{"compound": "K2PdRh2O6", "space_group": "C2/m", "method": "HSE06 hybrid DFT", "calculated band gap [eV]": 2.30}
{"compound": "Cs3LaAc2Te6", "space_group": "C2/m", "method": "HSE06 hybrid DFT", "calculated band gap [eV]": 2.41}
{"compound": "BaNbRhAs2", "space_group": "I-4m2", "method": "HSE06 hybrid DFT", "calculated band gap [eV]": 0.00}
{"compound": "Cd3PbSeTe3", "space_group": "P3m1", "method": "DFT (PBEsol)", "calculated band gap [eV]": 0.56}
{"compound": "Ga2AlB2As5", "space_group": "Cm", "system": "biaxially strained by +0.5% in the (010) plane", "method": "TPSS", "calculated band gap [eV]": 0.53}
{"compound": "SiGe7", "space_group": "P-4m2", "method": "B3PW91", "calculated band gap [eV]": 1.20}
{"compound": "BeO", "space_group": "P63mc", "experimental value": "BeO (wurtzite, P63mc): band gap = 10.5 eV (approximate value)", "method": "an optimally tuned hybrid", "calculated band gap [eV]": 11.39}
{"compound": "Y2RhBi", "space_group": "P21/m", "method": "r²SCAN+rVV10", "calculated band gap [eV]": 0.00}